First-principles data

r2SCAN+rVV10 with HSE06 band edges run on Ag2CdSiTeSe3 in Cm, Sr on Ag's site, in the growth that favours it most finished: formation energy with Fermi level at valence band top (charge +1) = 0.74 eV, formation energy with Fermi level at valence band top (charge 0) = 1.93 eV
r2SCAN with HSE06 band edges run on O8 P2 Sr1 Zr1 in P-1, missing strontium atom, Δμ at the growth limit of lowest defect ΔHf finished: formation energy with Fermi level at valence band top (charge +4) = 4.62 eV, formation energy with Fermi level at valence band top (charge +2) = 4.32 eV, formation energy with Fermi level at valence band top (charge 0) = 5.09 eV, formation energy with Fermi level at valence band top (charge -1) = 5.59 eV, formation energy with Fermi level at valence band top (charge -2) = 7.78 eV
r2SCAN+rVV10 with HSE06 band edges run on Ac3 I1 S8 Si2 in C2/c, magnesium atom occupying an actinium lattice site, Wyckoff position 8f (0.2, 0.38, 0.68), at the chemical potential limit most favorable to the defect finished: formation energy with Fermi level at valence band top (charge +1) = 1.03 eV, formation energy with Fermi level at valence band top (charge 0) = 1.97 eV, formation energy with Fermi level at valence band top (charge -1) = 3.04 eV